First-principles data

1. CaMg2PAs (P3m1): HSE06 lowest optical phonon at the zone centre (negative if imaginary) 136.5 cm⁻¹